First-principles data

Calculations on BrILu2S2 in Pmm2 with DFT (LDA) yield a cell volume V of 168.6 Å³ and a number of formula units Z of 1. With r²SCAN+rVV10, we obtain for NaVO3·H2O in P1 a cell volume V of 80.32 Å³ and a number of atoms in the cell of 8. With DFT-PBE, we obtain for CdHg2Te4Zn in I-42m a cell volume V of 552.3 Å³, a number of formula units Z of 2 and a volume per atom of 34.52 Å³. With r²SCAN+rVV10, we obtain for AgAu3Cs4O4 in Fmm2 a cell volume V (Z = 4) of 1252 Å³ and a volume per atom of 26.08 Å³. Calculations on Ni2B6O11 in C2 with r²SCAN+U yield a cell volume V (Z = 4) of 605.0 Å³ and a volume per atom of 7.960 Å³. With vdW-DF2, we obtain for SiC2N4 in Pn-3m a cell volume V (14 atoms) of 299.3 Å³ and a volume per atom of 21.38 Å³. Calculations on FLuMoO4 in P-1 with optB88-vdW yield a cell volume V (Z = 2) of 219.1 Å³. With DFT-PBEsol, we obtain for Mg2Cu3O5 in Imm2 a cell volume V (20 atoms) of 228.0 Å³. With DFT-r2SCAN, we obtain for Al7Ca3Mg2 in R-3m a cell volume V (hexagonal axes) of 769.7 Å³, a number of formula units Z of 3 and a volume per atom of 21.38 Å³. Calculations on B4PdPt5 in C2 with MS-B86bl yield a cell volume V of 241.5 Å³ and a number of atoms in the cell of 20. Calculations on InS2Sb in C2/m with PET-OMat-S (machine-learned potential) yield a cell volume V of 441.6 Å³ and a number of atoms in the cell of 16. Calculations on Ca3Ga4P8Sr3 in C2 with DFT-HSE06 yield a cell volume V of 852.5 Å³, a number of atoms in the cell of 36 and a volume per atom of 23.68 Å³. Calculations on MgCd3O4 in P-43m with PBE+D3(BJ) yield a cell volume V of 122.6 Å³ and a number of formula units Z of 1. Calculations on Al4Au2Pd in R-3m with DFT-r2SCAN yield a cell volume V (hexagonal axes, Z = 3) of 375.0 Å³. Calculations on K3B2Ta2NbO12 in Amm2 with DFT-r2SCAN yield a cell volume V (40 atoms) of 526.2 Å³. With HSE06+D3, we obtain for HKTe in Pbca a cell volume V (Z = 8) of 679.7 Å³. With DFT-PBEsol, we obtain for tetragonal strontium hafnate a cell volume V of 268.7 Å³ and a number of atoms in the cell of 20. Calculations on As2BaGeO8 in C2/m with rMS-RPBEl yield a cell volume V of 357.4 Å³, a number of atoms in the cell of 24 and a volume per atom of 14.89 Å³. With DFT-HSE06, we obtain for NiAs-type platinum monobismuthide a cell volume V (Z = 2) of 91.01 Å³. Calculations on Ag3Au in Cmcm with DFT-PBEsol yield a cell volume V (Z = 4) of 268.0 Å³. Calculations on AlHf2Ni4Zn in P-3m1 with SevenNet-0 (machine-learned potential) yield a cell volume V (8 atoms) of 115.6 Å³ and a volume per atom of 14.45 Å³. Calculations on CrO8SiW in C2221 with r²SCAN+rVV10 yield a cell volume V (Z = 4) of 677.6 Å³. Calculations on Fe2NiSe3 in P21/m with rev-vdW-DF2 (remark: doubtful) yield a cell volume V (12 atoms) of 216.6 Å³. Calculations on AlAsBN in P-6m2 with rVV10 yield a cell volume V of 69.88 Å³ and a number of atoms in the cell of 4. With DFT-HSE06, we obtain for Br2Ca3IP in P4/mmm a cell volume V of 214.9 Å³ and a number of atoms in the cell of 7. Calculations on Be4Pr3Si4 in Immm with DFT-r2SCAN yield a cell volume V of 389.0 Å³, a number of atoms in the cell of 22 and a volume per atom of 17.68 Å³. Calculations on S4Sn5Te in I4/m with SevenNet-l3i5 (machine-learned potential) yield a cell volume V of 526.4 Å³ and a number of formula units Z of 2. With SevenNet-0 (machine-learned potential), we obtain for CdSSeSn in P4/mmm a cell volume V of 97.33 Å³ and a number of atoms in the cell of 4. Calculations on lead metastannate in Amm2 with vdW-DF-cx yield a cell volume V of 143.0 Å³, a number of atoms in the cell of 10 and a volume per atom of 14.30 Å³. With MACE-MPA-0 (machine-learned potential), we obtain for CdHgMgS4Zn in Pm a cell volume V (8 atoms) of 192.5 Å³. Calculations on AsKZn in P-6m2 with PET-MAD-S 1.6 (machine-learned potential) yield a cell volume V of 79.04 Å³ and a number of formula units Z of 1. With HSE06+D3, we obtain for GaAlS3 in C2/m a cell volume V (20 atoms) of 364.6 Å³ and a volume per atom of 18.23 Å³.